DFT results

With r2SCAN meta-GGA, we obtain for Mn3Ge5 (space group P-4n2) a unit-cell volume of 481.6 Å³ and a number of formula units Z of 4.

Calculations on Al3GaP7Sc3 (space group R3m, rhombohedral) with PET-MAD-S 1.6 (machine-learned potential) yield a cell volume (hexagonal axes) of 958.5 Å³ and a number of atoms in the cell of 42.

Calculations on BaO5Ti2 (space group C2/m, monoclinic) with r2SCAN meta-GGA yield a unit cell volume of 612.0 Å³ and a number of formula units Z of 6.

Calculations on AgH3Mg2O (space group P4/mmm, tetragonal) with DFT (PBEsol) yield a cell volume V of 78.46 Å³ and a number of formula units Z of 1.

Calculations on Ca2Rh3As (space group R-3m) with r²SCAN+D3(BJ) yield a unit cell volume (hexagonal axes) of 309.4 Å³ and a number of atoms in the cell of 18.

Calculations on S3Y8 (space group R-3m, rhombohedral) with DFT (PBEsol) yield a cell volume V (hexagonal axes) of 859.6 Å³, a number of formula units Z of 3 and a volume per atom of 26.05 Å³.

With r2SCAN meta-GGA, we obtain for CsF6KSn (space group P312, trigonal) a unit cell volume (Z = 1) of 203.2 Å³.

With PET-OMAD-S (machine-learned potential), we obtain for ordered Ga0.5Al0.5Bi (space group Pmm2, orthorhombic) a unit cell volume of 382.5 Å³, a number of atoms in the cell of 12 and a volume per atom of 31.88 Å³.

Calculations on Ru2SiV (space group Fm-3m, cubic) with r²SCAN+rVV10 yield a cell volume V of 203.7 Å³ and a number of formula units Z of 4.

Calculations on La2O6PbSn (space group R-3, rhombohedral) with r2SCAN meta-GGA yield a unit cell volume (hexagonal axes) of 480.1 Å³, a number of atoms in the cell of 30 and a volume per atom of 16.00 Å³.

Calculations on AuCa2In3 (space group Cm, monoclinic) with DFT (PBEsol) yield a cell volume (12 atoms) of 297.2 Å³.

With r2SCAN meta-GGA, we obtain for Ba2Zr2CdAl7 (space group P-3m1) a cell volume V (Z = 1) of 322.2 Å³.

With r²SCAN+D3(BJ), we obtain for C12Cl8N4Se2 (space group C2/m, monoclinic) a unit cell volume (52 atoms) of 903.3 Å³.

With DFT (PBEsol), we obtain for GaTa (space group Cmmm) a conventional cell volume (Z = 2) of 65.09 Å³.

Calculations on SbSc3Te2 (space group R-3m, rhombohedral) with r2SCAN meta-GGA yield a unit cell volume (hexagonal axes, Z = 3) of 461.2 Å³ and a volume per atom of 25.62 Å³.

Calculations on BrClOV (space group Imm2, orthorhombic) with PBE+D3(BJ) yield a unit cell volume (8 atoms) of 156.1 Å³.

Calculations on O9P2Th2 (space group Cmce, orthorhombic) with r2SCAN meta-GGA yield a conventional cell volume (Z = 4) of 864.2 Å³ and a volume per atom of 16.62 Å³.

Calculations on Li2AlInSe4 (space group I-4) with PET-OMAD-S (machine-learned potential) yield a conventional cell volume of 389.1 Å³, a number of formula units Z of 2 and a volume per atom of 24.32 Å³.

With r2SCAN meta-GGA, we obtain for Co3In (space group Cmcm, orthorhombic) a conventional cell volume (32 atoms) of 474.6 Å³ and a volume per atom of 14.83 Å³.

Calculations on wurtzite MgSe with SevenNet-0+D3(BJ) (machine-learned potential) yield a volume of the unit cell of 103.9 Å³ and a number of atoms in the cell of 4.

With r2SCAN meta-GGA, we obtain for ordered Hf2Ga0.5Al0.5 (space group P4/mcc, tetragonal) a conventional cell volume of 238.8 Å³, a number of atoms in the cell of 12 and a volume per atom of 19.90 Å³.

With r2SCAN meta-GGA, we obtain for AgMoO6Sb (space group P-31c, trigonal) a cell volume V (Z = 2) of 238.5 Å³.

With r²SCANh, we obtain for Ag16Cd7Ge8PdS32 (space group P1, triclinic) a unit cell volume of 1460 Å³ and a number of formula units Z of 1.

Calculations on BiO6Sr2Ta (space group P4mm, tetragonal) with r2SCAN meta-GGA yield a unit-cell volume of 161.2 Å³ and a number of atoms in the cell of 10.